Within r²SCAN+U+rVV10 shifted to the HSE06 gap, chromium(V) fluoride (CrF<sub>5</sub>) in No. 4 is found to have a photon energy hν at the 1 per micron onset of direct absorption of 3.04 eV, a calculated absorption onset relative to the band gap of 0.02 eV, a photon energy hν at the 10 per micron onset of direct absorption of 4.94 eV, an α<sub>dir</sub>(589 nm) of 0.00 per μm and a theoretical maximum power conversion efficiency of a 0.5 μm thick solar cell from direct absorption of 3.2 %.
Within DFT (r2SCAN), La2CrIr3As4 in P-4m2 is found to have a Fermi-level DOS projected onto La 5d orbitals (per eV per La atom) of 0.40, a Fermi-level DOS projected onto La 4f orbitals (per eV per La atom) of 0.10, a Fermi-level DOS projected onto Cr 3d orbitals (per eV per Cr atom) of 0.46, a Fermi-level DOS projected onto Ir 5d orbitals (per eV per Ir atom) of 0.38, a Fermi-level DOS projected onto As 4s orbitals (per eV per As atom) of 0.035 and a Fermi-level DOS projected onto As 4p orbitals (per eV per As atom) of 0.22.
Within DFT (r2SCAN), Ti<sub>2</sub>In<sub>5</sub> in No. 127 is found to have an intraband plasma frequency of 2.31 eV, a Fermi-surface rms average of v<sub>F</sub> of 3.44 ×10⁵ m/s, a figure of merit ρ<sub>0λ</sub> of 35.1 ×10⁻¹⁶ Ω m², a smallest principal plasma frequency of 1.83 eV, a largest principal value of ω<sub>p</sub> of 3.04 eV and a ρ<sub>0λ</sub> along the best axis of 22.2 ×10⁻¹⁶ Ω m².
CdCl2-type nickelous chloride was studied in r²SCAN+U+rVV10, where its in-plane (ab) electron effective mass equals 2.8 m_0.
Within r²SCAN+rVV10, LaMgTe<sub>2</sub> in No. 38 is found to have an intraband plasma frequency of 0.71 eV, a Fermi-surface rms average of v<sub>F</sub> of 2.28 ×10⁵ m/s, a figure of merit ρ<sub>0λ</sub> of 244 ×10⁻¹⁶ Ω m², a smallest principal plasma frequency of 0.27 eV, a largest principal value of ω<sub>p</sub> of 0.85 eV and a ρ<sub>0λ</sub> along the best axis of 170 ×10⁻¹⁶ Ω m².
Within hybrid DFT (HSE06), an O monovacancy paired with F replacing O in alpha-quartz silicon(IV) oxide is found to have a pairing energy (F<sub>O</sub><sup>+</sup> + V<sub>O</sub><sup>0</sup> ⇌ (F<sub>O</sub>-V<sub>O</sub>)<sup>+</sup>, energy cost of separating the pair) of 0.23 eV and a pairing energy (F<sub>O</sub><sup>-</sup> + V<sub>O</sub><sup>0</sup> ⇌ (F<sub>O</sub>-V<sub>O</sub>)<sup>-</sup>, energy cost of separating the pair) of 0.21 eV.
hexagonal Pt<sub>2</sub>B(0001)/tetragonal Cu<sub>2</sub>HgGeS<sub>4</sub>(110) was studied in r²SCAN+rVV10, where its minimum interfacial distance equals 2.28 Å and its interfacial dipole shift equals -0.21 eV.
ZnMnTeO<sub>6</sub> in No. 163 was studied in r²SCAN+U, where its Bader volume averaged over Zn sites equals 9.2 Å³, its Bader volume averaged over Mn sites equals 6.6 Å³, its Bader volume averaged over Te sites equals 8.4 Å³ and its Bader volume averaged over O sites equals 12.0 Å³.
In the lab, KMgF3 (Pm-3m) shows a density of 3.151 g/cm³ (perovskite, single crystal, 298 K, bulk density). perovskite KMgF3 in Pm-3m was studied in DFT (r2SCAN), where its energy above the ground-state hull equals 0.0 meV atom⁻¹, its cohesive energy (E<sub>coh</sub>) equals 4.62 eV atom⁻¹ and its crystal density equals 3.17 g/cm^3.
Within DFT (r2SCAN), Pd<sub>3</sub>Ge<sub>2</sub> in No. 63 is found to have a magnetization M of 0.0 μ_B/atom.
Within r²SCAN+rVV10, Y<sub>2</sub>MnFe in No. 160 is found to have a volume-specific absorption cross-section σ<sub>abs</sub>/V of a small sphere in H₂O (400–700 nm) of 19 μm²/μm³ and a volume-specific absorption cross-section σ<sub>abs</sub>/V of a small sphere in H₂O (700–1350 nm) of 5.8 μm²/μm³.
Within r²SCAN+rVV10 with HSE06 band edges, an O monovacancy in C<sub>20</sub>H<sub>14</sub>N<sub>2</sub>O<sub>2</sub> in No. 2 (site 2i at 0.4 0.92 0.67, in equilibrium with the phases into which the crystal would decompose) (remark: Its formation energy is below zero at every Fermi level, so either the crystal takes up this defect in bulk, or a competing phase that would limit it isn't listed) is found to have a formation energy with the Fermi level at midgap of -0.29 eV.